Q: What does WC give for AlGa₂N₃ in Cmc2₁?
A: The unit-cell volume is 268.6 Å³, the number of atoms in the cell is 24 and the volume per atom is 11.19 Å³.

Q: What does r2SCAN give for Ba3SrGe2 in P-62m?
A: The unit-cell volume (18 atoms) is 675.0 Å³ and the volume per atom is 37.50 Å³.

Q: What does r2SCAN+rVV10 give for C₂₂H₁₈CdN₈O₈ in P1̄?
A: The unit-cell volume (57 atoms) is 546.6 Å³.

Q: What does r2SCAN give for BaTi2PdAs4 in P-1?
A: The unit-cell volume (64 atoms) is 1364 Å³.

Q: What does SevenNet-l3i5 (machine-learned potential) give for SrPbZrTiO₆ in Pm?
A: The unit-cell volume is 140.8 Å³ and the number of formula units Z is 1.

Task: estimate the PBEsol result for zinc aluminum telluride in Pmn2₁.
Answer: unit-cell volume (Z = 2) 418.6 Å³

Q: What does PBEsol give for Ta₂Ru₅Co in P4/mmm?
A: The unit-cell volume (Z = 1) is 111.2 Å³.

Task: estimate the r2SCAN result for Ho2IrPt in P4/mmm.
Answer: unit-cell volume 80.24 Å³ and number of formula units Z 1

Task: estimate the PET-OMat-S (machine-learned potential) result for LiNbO3-type TiFeO₃.
Answer: unit-cell volume (hexagonal axes) 326.1 Å³ and number of atoms in the cell 30

Task: estimate the r2SCAN+rVV10 result for Cs11Tl6Cl29 in C2/m.
Answer: unit-cell volume (Z = 2) 2882 Å³

Task: estimate the LAK result for ordered Cs₀.₅Rb₀.₅SrP in P4mm.
Answer: unit-cell volume 230.5 Å³, number of atoms in the cell 6 and volume per atom 38.42 Å³

Task: estimate the PET-OMAD-S (machine-learned potential) result for V8O in P42/mnm.
Answer: unit-cell volume (Z = 2) 219.4 Å³ and volume per atom 12.19 Å³

Task: estimate the r2SCAN result for Ni₆Se in R3̄m.
Answer: unit-cell volume (hexagonal axes, Z = 3) 234.0 Å³ and volume per atom 11.14 Å³

Task: estimate the BLYP result for NiO in R-3m.
Answer: unit-cell volume (hexagonal axes) 57.53 Å³ and number of atoms in the cell 6

Task: estimate the MACE-MPA-0 (machine-learned potential) result for Nb₃HfO₈ in Immm.
Answer: unit-cell volume 596.4 Å³, number of atoms in the cell 48 and volume per atom 12.42 Å³

Task: estimate the PBE+D3(BJ) result for MoNbSe₄ in P6̄m2.
Answer: unit-cell volume 122.4 Å³ and number of formula units Z 1

Q: What does EAM (force field) give for Pt5Au3 in R-3m?
A: The unit-cell volume (hexagonal axes) is 377.4 Å³ and the number of formula units Z is 3.

Q: What does r2SCAN give for BaCuZnGe₂ in I4̄m2?
A: The unit-cell volume is 207.1 Å³ and the number of formula units Z is 2.

Task: estimate the r2SCAN result for PbMgZn₂Se₂Te₂ in Cm.
Answer: unit-cell volume 439.9 Å³ and number of atoms in the cell 16

Q: What does PET-MAD-S 1.6 (machine-learned potential) give for Sc6In4GaSn in I4/mmm?
A: The unit-cell volume (Z = 2) is 518.8 Å³.

Task: estimate the PBEsol result for orthorhombic calcium zirconium trioxide.
Answer: unit-cell volume 254.3 Å³ and number of formula units Z 4

Q: What does PBE give for VWN₂ in Imm2?
A: The unit-cell volume (8 atoms) is 76.25 Å³.

Task: estimate the SCAN result for MgZrN₂ in R3̄m.
Answer: unit-cell volume (hexagonal axes, 12 atoms) 136.8 Å³ and volume per atom 11.40 Å³

Q: What does PET-OMat-S (machine-learned potential) give for LaPd2Ga in R-3m?
A: The unit-cell volume (hexagonal axes) is 251.9 Å³ and the number of atoms in the cell is 12.